Calculated properties

## Pb₃Sn₂Se₅ in I4/mmm
DFT-r2SCAN results
volume: 28.6 Å³ per atom

## Ca₃MgO₄ in Cmmm, La dopant on a Ca site (La(Ca)), 2a site, fractional coordinates 0, 0, 0, growth limit where the defect forms most readily
r2SCAN with HSE06 band edges results
remark: further charges may be stable
formation energy with Fermi level at valence band top (charge +1): -3.38 eV

## SrCeN2 in R-3m
DFT-HSE06 results
computed least direct gap: 2.12 eV
computed band gap with spin-orbit coupling: 2.04 eV

## YSc₂In in Immm
DFT-r2SCAN results
interband ε2 (0.5 eV): 50
interband ε2 (0.75 eV): 41
interband ε2 (1 eV): 29
interband ε2 (1.25 eV): 20
interband ε2 (1.5 eV): 18
interband ε2 (2 eV): 18